First-principles data

| Compound | Symmetry | Method | Unit cell volume [Å³] | Number of atoms in the cell |
|---|---|---|---|---|
| Li2SiF6 | P312 | r2SCAN | 87.21 | 9 |